Formula & Symmetry & Theory & Result \\
\hline
YAg4In & F-43m & DFT-r2SCAN & volume of the conventional unit cell 480.2 Å³; number of atoms in the cell 24 \\
CsCuS & Cmcm & r²SCAN+rVV10 & volume of the conventional unit cell 391.4 Å³; number of formula units Z 4; volume per atom 32.62 Å³ \\
InSn & P-6m2 & DFT-PBEsol & volume of the conventional unit cell (2 atoms) 51.92 Å³; volume per atom 25.96 Å³ \\
Sc$_6$Sn$_2$CN & P4/mmm, no. 123 & DFT-r2SCAN & volume of the conventional unit cell (10 atoms) 180.1 Å³; volume per atom 18.01 Å³ \\
FrAgGeO$_3$ & C2/m, no. 12 & DFT-r2SCAN & volume of the conventional unit cell 548.9 Å³; number of formula units Z 4 \\
Li$_3$Ca$_4$NbSi$_4$ & P-43m, no. 215 & DFT-r2SCAN & volume of the conventional unit cell 286.8 Å³; number of atoms in the cell 12; volume per atom 23.90 Å³ \\
Hf$_4$ZnC$_3$ & P6$_3$/mmc, no. 194 & DFT-PBEsol & volume of the conventional unit cell 226.3 Å³; number of atoms in the cell 16; volume per atom 14.14 Å³ \\
BaCdOSe & P6$_3$mc, no. 186 & r²SCAN+rVV10 & volume of the conventional unit cell 199.9 Å³; number of atoms in the cell 8 \\
monoclinic NbTe2 & C2/m & vdW-DF-cx & volume of the conventional unit cell (Z = 6) 459.5 Å³ \\
CaAu$_2$Zn$_3$ & P6/mmm, no. 191 & DFT-r2SCAN & volume of the conventional unit cell 109.9 Å³; number of formula units Z 1 \\
K$_3$Np$_3$SnSe$_8$ & R-3m, no. 166 & r²SCAN+rVV10 & volume of the conventional unit cell (hexagonal axes, 45 atoms) 1407 Å³ \\
MgPb3Te3Se & P1 & MACE-MPA-0 (machine-learned potential) & volume of the conventional unit cell 254.8 Å³; number of atoms in the cell 8 \\
NaCaCo$_2$F$_7$ & Imma, no. 74 & r²SCAN+U & volume of the conventional unit cell 555.7 Å³; number of atoms in the cell 44 \\
CuSiP$_2$ & I-42d, no. 122 & MS1 & volume of the conventional unit cell 285.0 Å³; number of atoms in the cell 16 \\
K$_2$CaI$_2$F$_2$ & I4/mmm, no. 139 & optB86b-vdW & volume of the conventional unit cell (14 atoms) 380.1 Å³ \\
GaB$_3$Sb$_3$As & Pmm2, no. 25 & DFT-PBEsol & volume of the conventional unit cell (8 atoms) 151.7 Å³; volume per atom 18.96 Å³ \\
AgInS$_2$ & R-3m, no. 166 & DFT-HSE06 & volume of the conventional unit cell (hexagonal axes, Z = 3) 240.7 Å³; volume per atom 20.06 Å³ \\
Cd$_3$Hg$_2$Zn$_2$Te$_7$ & R3m, no. 160 & DFT-PBE & volume of the conventional unit cell (hexagonal axes, 42 atoms) 1448 Å³ \\
LiMg$_2$Si$_4$As$_7$ & P2$_1$, no. 4 & DFT (LDA) & volume of the conventional unit cell (28 atoms) 613.5 Å³; volume per atom 21.91 Å³ \\
La$_2$Pd$_3$PtGa$_3$Al$_3$ & P3m1, no. 156 & PET-MAD-S 1.6 (machine-learned potential) & volume of the conventional unit cell 220.9 Å³; number of atoms in the cell 12 \\
Li2HgBr4 & I-42m & r²SCAN+D4 & volume of the conventional unit cell (Z = 2) 399.1 Å³ \\
Si$_2$SnGe & P-4m2, no. 115 & DFT-PBEsol & volume of the conventional unit cell (4 atoms) 96.03 Å³ \\
MgTiAg$_4$ & Cmmm, no. 65 & MS-PBEl & volume of the conventional unit cell 205.2 Å³; number of atoms in the cell 12 \\
Rh$_6$ZnIn$_5$ & Cmmm, no. 65 & DFT-r2SCAN & volume of the conventional unit cell (24 atoms) 382.3 Å³ \\